Calculated properties

cubic InO(OH) (indium oxyhydroxide) in P213 | r²SCAN | volume of the unit cell (16 atoms): 152.5 Å³
orthorhombic CoGe2La in Cmcm | PET-OMat-S (machine-learned potential) | volume of the unit cell (Z = 4): 312.0 Å³
defect chalcopyrite ZnGa2S4 in I-4 | PBE | volume of the unit cell (Z = 2): 305.4 Å³
TaOs2Al in Fm-3m | r2SCAN+rVV10 | volume of the unit cell (16 atoms): 236.4 Å³ | volume per atom: 14.78 Å³
triclinic C6H9CdCl2N3S in P-1 | r2SCAN+rVV10 | volume of the unit cell (44 atoms): 518.8 Å³
hexagonal AlC3Ti4 in P63/mmc | r²SCAN | volume of the unit cell (16 atoms): 192.8 Å³
cubic Cu3TaSe4 (copper tantalum selenide) in P-43m | PET-OMAD-S (machine-learned potential) | volume of the unit cell: 175.0 Å³ | number of atoms in the cell: 8
CrC6O6 in Pnma | optB88-vdW | volume of the unit cell: 764.4 Å³ | number of atoms in the cell: 52
tetragonal OsTl2 in I4/mmm | PBEsol | volume of the unit cell (6 atoms): 126.9 Å³
trigonal Co2Pd3Ru in P3m1 | r²SCAN | volume of the unit cell (6 atoms): 81.41 Å³
rhombohedral CdMgSe2 in R3m | PBEsol | volume of the unit cell (hexagonal axes, 12 atoms): 326.1 Å³
CsLaTi2O6 in P4/mmm | PET-OMAD-S (machine-learned potential) | volume of the unit cell (10 atoms): 124.7 Å³
orthorhombic O2PdRb2 in Immm | PBEsol | volume of the unit cell: 175.2 Å³ | number of formula units Z: 2
tetragonal Fe13Ir3 in P4/mmm | r²SCAN | volume of the unit cell: 199.3 Å³ | number of formula units Z: 1
tetragonal PdPtTi2 in P4/mmm | r²SCAN | volume of the unit cell (4 atoms): 61.10 Å³
SrZn2Ga2 in I4/mmm | r²SCAN | volume of the unit cell: 201.2 Å³ | number of formula units Z: 2
rhombohedral Al2GaInO6 in R3 | LDA | volume of the unit cell (hexagonal axes, 30 atoms): 284.1 Å³ | volume per atom: 9.472 Å³
fcc indium | revPBE | volume of the unit cell: 113.9 Å³ | number of atoms in the cell: 4
cubic Ge4Ni4TiZr3 in P-43m | r2SCAN+rVV10 | volume of the unit cell: 193.7 Å³ | number of atoms in the cell: 12
cubic MnMo2Ti in F-43m | r²SCAN | volume of the unit cell: 230.0 Å³ | number of atoms in the cell: 16
trigonal As2Cs3K2Rb in P3m1 | PBEsol | volume of the unit cell: 335.0 Å³ | number of formula units Z: 1 | volume per atom: 41.88 Å³
tetragonal diplatinum silicide | PBE | volume of the unit cell (Z = 2): 94.83 Å³
trigonal MoNSn in P321 | r2SCAN+rVV10 | volume of the unit cell (72 atoms): 1396 Å³ | volume per atom: 19.39 Å³
cubic AlCu in Pm-3m | r²SCAN | volume of the unit cell: 25.83 Å³ | number of formula units Z: 1